Formula  Symmetry  Case  Functional  Remark  Transition level above valence band (+2/0) [eV]  Transition level below conduction band (+2/0) [eV]
TbBi₂O₄Br  #123  bismuth-on-terbium antisite (Bi_Tb)  hybrid DFT (HSE06)  further charges may be stable; 4f levels left out  0.44  1.84